Calculated properties

[r2SCAN] Pt₅Sb₂ (Cmcm, no. 63): ρλ product along the least favorable axis = 28.9 ×10⁻¹⁶ Ω m²
[r2SCAN] Nb₂CrMn (P4/mmm, no. 123): calculated E_g = 0.00 eV
[r2SCAN] ordered Sr₂In₀.₅Al₀.₅ (P1̄, no. 2): EFG V_zz (In) = 12.6 ×10²¹ V/m², quadrupole asymmetry parameter for indium = 0.53, size of the In NMR quadrupolar coupling C_Q = 236 MHz, highest zero-field quadrupole resonance frequency of the In nuclei = 38.3 MHz, EFG V_zz (Al) = -1.45 ×10²¹ V/m², quadrupole asymmetry parameter for aluminum = 0.74
[r2SCAN] Sc₅Mg₂RuIr₂ (P4/mbm, no. 127): interband imaginary permittivity ε″ at 3 eV = 13, interband imaginary permittivity ε″ at 5 eV = 9.1
[r2SCAN] AlNpO₃ (R3̄c, no. 167): CBM effective mass = 1.40 m₀
[r2SCAN+rVV10] KEuHgSb (F4̄3m, no. 216): site-projected magnetic moment of Eu = 6.93 μB, site-projected magnetic moment of Sb = -0.09 μB
[r2SCAN+rVV10] RbMnSb (P4/nmm) (remark: without LO-TO splitting): highest phonon wavenumber at q = 0 (without LO–TO splitting) = 194 cm^-1
[TM] WPtAgAl (F4̄3m, no. 216): mean atomic volume = 15.3 Å³ per atom
[r2SCAN] ZrTiNi (P4/nmm, no. 129): Zr 4d partial density of states at the Fermi level per eV per Zr atom = 0.56, Ti 3d partial density of states at the Fermi level per eV per Ti atom = 0.53, Ni 3d partial density of states at the Fermi level per eV per Ni atom = 0.28
[MACE-MPA-0 (machine-learned potential)] CoPtAl5 (Cm): lowest optical phonon frequency at Γ (imaginary shown as negative) = 64.35 cm^-1
[r2SCAN] Al₁₇P₁₈Ti₆₅ metallic glass (remark: a learned potential made the glass): KG electrical resistivity at 300 K = 210 μΩ-cm
[r2SCAN] TiV₅Mn₄ (P4/mmm, no. 123): stiffness matrix element C11 = 173 GPa, stiffness matrix element C12 = 20.6 GPa, stiffness matrix element C13 = 43.4 GPa, stiffness matrix element C33 = 227 GPa, stiffness matrix element C44 = 69.6 GPa, stiffness matrix element C66 = 66.5 GPa
[HSE06] V₅S₄ (I4/m, no. 87): conduction-band effective mass along the lightest axis = 0.44 m₀, conduction-band effective mass along the heaviest axis = 11 m₀, electron DOS mass m_de = 6.0 m₀, N_C (300 K) = 3.7e+20 per cm³, hole effective mass = 4.1 m₀, smallest eigenvalue of the hole effective mass tensor = 1.5 m₀
[HSE06] Cu2AuAsS4 (I-42m): calculated minimum direct band gap = 0.75 eV
[r2SCAN's bands fitted to HSE06's (with spin-orbit coupling)] α-GeTe (R3m), temperature: 600, bands: hse06, carriers: electrons, doping: 19: band gap used in the calculation (HSE06 with spin-orbit coupling) = 0.61 eV
[r2SCAN+U] KNiAsF₆ (P3, no. 143): E_VBM − E_VBM(opposite spin) = 0.11 eV, energy separation between the spin-up and spin-down conduction band minima = 0.93 eV